Within DFT (r2SCAN), La₄Ni₃Si (space group Pmm2) is found to have a 3p orbital population per Si atom (occupied states) of 3.0 and a mean energy of the filled silicon 3p states measured from the Fermi level of -2.34 eV. NiPtRh (space group I4mm) was studied in DFT (r2SCAN), where its hyperbolic bandwidth equals 0.00 eV and its average imaginary part of the interband relative permittivity (800–2500 nm) equals 66. tetradymite Bi₂STe₂ was studied in r²SCAN+rVV10, where its η_Q(Bi) equals 0.00. BaCa₂PSb (space group P4mm) (300 K) was studied in r²SCAN+rVV10, where its cubic force at classical thermal amplitudes (% of harmonic) equals 20, its four-phonon scattering as a percentage of all scattering of heat-carrying phonons equals 13 and its percentage of lattice thermal conductivity from wave-like tunnelling equals 3. F-43m SiGe(110) on I-42d MgGeP2(110) was studied in r²SCAN+rVV10, where its W_sep equals 2.36 J m⁻² and its shortest cross-interface distance d_min equals 2.24 angstrom. Within hybrid DFT (HSE06), a random substitutional alloy of CuBS₁.₇₈₁Se₀.₂₁₉ (space group I-42d) is found to have a calculated E_gap of 2.66 eV. Au₆MgZn₆ (space group P6/mmm) was studied in DFT (r2SCAN), where its electric field gradient V_zz at Mg equals 0.34 ×10²¹ V/m², its η_Q(Mg) equals 0.00, its absolute value of the nuclear quadrupole coupling constant of magnesium equals 1.63 MHz, its highest-frequency Mg NQR line equals 0.490 MHz, its electric field gradient V_zz at Zn equals 2.50 ×10²¹ V/m² and its η_Q(Zn) equals 0.04. AsMnNi₆ (space group Fm-3m) was studied in DFT (r2SCAN), where its K_0 equals 190 GPa. Within r²SCAN shifted to the HSE06 gap, O₁₁PbTa₄ (space group R32) is found to have a photon energy at which the direct absorption coefficient reaches 1 μm⁻¹ of 4.59 eV, a calculated blueshift of the absorption onset from the bandgap of 0.04 eV, a photon energy at which the direct absorption coefficient reaches 10 μm⁻¹ of 4.86 eV, an absorption coefficient at 589 nm from direct transitions of 0.00 per μm and an ideal solar cell efficiency for a 0.5 μm thick absorber with direct absorption only of 0.0 %. Within optB88-vdW, a (0001)-oriented surface of MgPd₄Sn₂ (space group R-3m) (t_film = 21.7 Å) is found to have a calculated E_gap of 0.00 eV. Within DFT (r2SCAN), CoRhSn₄ (space group C2/c) is found to have a 5p orbital population per Sn atom (occupied states) of 2.5 and a mean energy of the filled tin 5p states measured from the Fermi level of -3.30 eV. Within hybrid DFT (HSE06), Al₄InRhSc (space group P4/mmm) is found to have a cell volume per atom of 17.7 Å3/atom.